silver gold silicide AgAu$_{5}$Si (space group P4/mmm)
functional: r²SCAN
remark: metallic, and in good metals electrons carry most of the heat
electronic thermal conductivity from the Wiedemann–Franz law at room temperature: 78 W/(m·K)
B/G: 5.06
longitudinal sound velocity: 3.39 km s⁻¹
transverse sound velocity: 1.34 km s⁻¹
average acoustic velocity: 1.52 km s⁻¹
Debye temperature θ$_{D}$: 174 K
lower limit of lattice thermal conductivity: 0.50 W/(m·K)

C$_{4}$H$_{7}$GaO$_{8}$ (space group Ibam)
functional: r²SCAN+SOC
spin-orbit-induced spin splitting in the valence band: 0.00 meV
valence-band spin-splitting constant: 0.00 eV Å
conduction band spin-splitting energy: 0.00 meV
spin-splitting strength α in the conduction band: 0.00 eV Å

V on a ZnSe(110) substrate
functional: r²SCAN
interfacial energy: 0.591 J m⁻²

Ta$_{3}$Ti$_{10}$Sc$_{3}$Zn$_{8}$O$_{40}$(100) slab (space group Pm)
functional: r²SCAN
surface formation energy: 0.88 J m⁻²

Rb2H2Te (space group C2/c)
functional: r²SCAN+rVV10
computed spin-orbit-corrected direct band-gap energy: 3.50 eV

lanthanum platinum phosphide LaPtP (space group P6$_{3}$/mmc)
functional: r²SCAN
N(E$_{F}$) including spin-orbit coupling: 0.28 per eV per atom
cohesive energy per atom with spin-orbit coupling (SOC): 5.66 eV/atom

AlGa$_{7}$N$_{5}$As$_{3}$ (space group P3m1), biaxially strained by -1.5% in the (0001) plane
functional: GGA-PBEsol
lowest zone-center optical phonon frequency (negative if imaginary): 36.48 1/cm

lanthanum platinum telluride La$_{7}$Pt$_{2}$Te$_{2}$ (space group Imm2)
functional: r²SCAN
NN La–Pt separation: 2.99 Å
NN La–Te separation: 3.34 Å

strontium magnesium platinum oxide Sr$_{3}$MgPtO$_{6}$ (space group R$\bar{3}$c), (10$\bar{1}$1) surface plane, Sr-terminated, with O beneath and, on the other side, O-terminated, with SrMg beneath
functional: r²SCAN
average surface energy of the two slab faces: 1.38 J m⁻²
position of filled surface states above the valence band edge: 0.49 eV
empty surface state depth below E$_{C}$: 1.69 eV
tensile surface stress averaged over both faces and all in-plane directions: 0.7 N/m

fluorite CdF2 (space group Fm-3m)
functional: optB86b-vdW
effective isotropic shear modulus μ: 30.1 GPa
isotropic modulus of elasticity E: 82.5 GPa
isotropic Poisson's ratio: 0.369
elastic modulus C$_{11}$: 177 GPa
elastic modulus C$_{12}$: 68.8 GPa
elastic modulus C$_{13}$: 68.8 GPa
observed: shear modulus 33 GPa, Poisson's ratio 0.358 (fluorite, 295 K, Hill average of single-crystal constants, ultrasonic pulse), C11 184 GPa (cubic), C12 68 GPa (fluorite, single crystal, 300 K, ultrasonic)

nickel chromium telluride Ni$_{2}$CrTe$_{3}$ (space group P2$_{1}$/m)
functional: r²SCAN+rVV10
Ni 3d contribution to N(E$_{F}$) in states per eV per Ni atom: 0.52
Cr 3d contribution to N(E$_{F}$) in states per eV per Cr atom: 0.38
Te 5s contribution to N(E$_{F}$) in states per eV per Te atom: 0.008
Te 5p contribution to N(E$_{F}$) in states per eV per Te atom: 0.31

chalcopyrite BeSiAs2 (space group I-42d), temperature: 300
functional: Boltzmann equation in the hybrid HSE06
direction-averaged lattice thermal conductivity κ$_{lat}$ at room temperature from the HSE06 phonon BTE: 138.33 W/(m·K)
phonon thermal conductivity κ$_{ph}$ in the direction where it is lowest, from the Boltzmann equation with HSE06 at room temperature: 137.28 W/(m·K)
max-to-min anisotropy ratio of the phonon thermal conductivity at room temperature from HSE06 BTE calculations: 1.02
average phonon broadening relative to mode frequency at room temperature from the BTE with the HSE06 hybrid functional: 0.19 %
off-diagonal fraction κ$_{OD}$/κ$_{L}$ at room temperature from phonon Boltzmann transport at the HSE06 level: 0.37 %